First-principles data

r2SCAN meta-GGA run on Hg2TcZr3 in P4/mmm finished: Zr 4d PDOS per atom integrated over occupied states = 3.2, Zr 4d-band center vs. EF (occupied states) = -1.91 eV, Tc 4d PDOS per atom integrated over occupied states = 6.2, Tc 4d-band center vs. EF (occupied states) = -2.20 eV, Hg 5d PDOS per atom integrated over occupied states = 9.8, Hg 5d-band center vs. EF (occupied states) = -7.78 eV
r2SCAN+rVV10 run on C11H17ClPd in P-1 finished: Pd 4d PDOS per atom integrated over occupied states = 8.8, occupied Pd 4d band centre relative to the VBM = -1.53 eV, C 2p PDOS per atom integrated over occupied states = 3.2, H 1s PDOS per atom integrated over occupied states = 0.7, occupied H 1s band centre relative to the VBM = -5.03 eV, Cl 3p PDOS per atom integrated over occupied states = 5.5
r2SCAN meta-GGA run on Ag4Cu3 in I4/mmm finished: Cu 3d PDOS per atom integrated over occupied states = 9.8, Cu 3d-band center vs. EF (occupied states) = -2.87 eV, Ag 4d PDOS per atom integrated over occupied states = 9.9, Ag 4d-band center vs. EF (occupied states) = -4.85 eV
r2SCAN meta-GGA run on Na3MgCO7P in P21/m finished: C 2p PDOS per atom integrated over occupied states = 1.4, occupied C 2p band centre relative to the VBM = -5.73 eV, P 3p PDOS per atom integrated over occupied states = 1.1, occupied P 3p band centre relative to the VBM = -4.69 eV, O 2p PDOS per atom integrated over occupied states = 5.1, occupied O 2p band centre relative to the VBM = -2.57 eV
r2SCAN meta-GGA run on GaMn6ZrGe5 in P-6m2 finished: Zr 4d PDOS per atom integrated over occupied states = 3.2, Zr 4d-band center vs. EF (occupied states) = -2.39 eV, Mn 3d PDOS per atom integrated over occupied states = 5.9, Mn 3d-band center vs. EF (occupied states) = -2.05 eV, Ga 4s PDOS per atom integrated over occupied states = 1.2, Ga 4s-band center vs. EF (occupied states) = -7.03 eV
r2SCAN meta-GGA run on Al2Ni5Ge in I4/mmm finished: Ni 3d PDOS per atom integrated over occupied states = 8.9, Ni 3d-band center vs. EF (occupied states) = -2.17 eV, Al 3p PDOS per atom integrated over occupied states = 2.5, Al 3p-band center vs. EF (occupied states) = -4.70 eV, Ge 4s PDOS per atom integrated over occupied states = 1.5, Ge 4s-band center vs. EF (occupied states) = -9.81 eV
r2SCAN+U+rVV10 run on MnCuNaCl5 in C2/c finished: Cu 3d PDOS per atom integrated over occupied states = 9.4, occupied Cu 3d band centre relative to the VBM = -2.02 eV, Mn 3d PDOS per atom integrated over occupied states = 5.2, occupied Mn 3d band centre relative to the VBM = -2.99 eV, Cl 3p PDOS per atom integrated over occupied states = 5.6, occupied Cl 3p band centre relative to the VBM = -2.24 eV
r2SCAN meta-GGA run on ScFeCsS3 in Cmcm finished: Cs 5p PDOS per atom integrated over occupied states = 6.0, occupied Cs 5p band centre relative to the VBM = -9.33 eV, Fe 3d PDOS per atom integrated over occupied states = 6.4, occupied Fe 3d band centre relative to the VBM = -3.77 eV, Sc 3d PDOS per atom integrated over occupied states = 1.7, S 3p PDOS per atom integrated over occupied states = 4.9
r2SCAN meta-GGA run on MnYSi in P4/nmm finished: Y 4d PDOS per atom integrated over occupied states = 2.2, Y 4d-band center vs. EF (occupied states) = -2.11 eV, Mn 3d PDOS per atom integrated over occupied states = 5.6, Mn 3d-band center vs. EF (occupied states) = -3.22 eV, Si 3p PDOS per atom integrated over occupied states = 3.4, Si 3p-band center vs. EF (occupied states) = -2.77 eV
r2SCAN+rVV10 run on Sr4Rh in Cmmm finished: Rh 4d PDOS per atom integrated over occupied states = 9.2, Rh 4d-band center vs. EF (occupied states) = -1.66 eV
r2SCAN+rVV10 run on C13H18N4O3S in P-1 finished: C 2p PDOS per atom integrated over occupied states = 2.6, occupied C 2p band centre relative to the VBM = -5.74 eV, H 1s PDOS per atom integrated over occupied states = 0.6, occupied H 1s band centre relative to the VBM = -6.32 eV, O 2p PDOS per atom integrated over occupied states = 4.5, occupied O 2p band centre relative to the VBM = -4.56 eV
r2SCAN meta-GGA run on SnCoNb half-Heusler finished: Sn 5p PDOS per atom integrated over occupied states = 3.0, occupied Sn 5p band centre relative to the VBM = -2.56 eV
r2SCAN meta-GGA run on In3ScF6 in I4/m finished: Sc 3d PDOS per atom integrated over occupied states = 1.0, occupied Sc 3d band centre relative to the VBM = -5.11 eV, In 5s PDOS per atom integrated over occupied states = 1.8, occupied In 5s band centre relative to the VBM = -2.06 eV, In 5p PDOS per atom integrated over occupied states = 0.5, occupied In 5p band centre relative to the VBM = -4.33 eV
r2SCAN meta-GGA run on Au4YLa in C2/m finished: Au 5d PDOS per atom integrated over occupied states = 9.6, Au 5d-band center vs. EF (occupied states) = -4.81 eV
r2SCAN meta-GGA run on Zr4SiTe2 in I4/mcm finished: Zr 4d PDOS per atom integrated over occupied states = 3.3, Zr 4d-band center vs. EF (occupied states) = -1.96 eV, Si 3p PDOS per atom integrated over occupied states = 2.8, Si 3p-band center vs. EF (occupied states) = -3.44 eV, Te 5s PDOS per atom integrated over occupied states = 1.7, Te 5s-band center vs. EF (occupied states) = -12.51 eV
r2SCAN meta-GGA run on IrNiLa in P-6m2 finished: La 5d PDOS per atom integrated over occupied states = 2.1, La 5d-band center vs. EF (occupied states) = -2.54 eV, La 4f PDOS per atom integrated over occupied states = 0.2, La 4f-band center vs. EF (occupied states) = -1.62 eV, Ni 3d PDOS per atom integrated over occupied states = 8.8, Ni 3d-band center vs. EF (occupied states) = -1.74 eV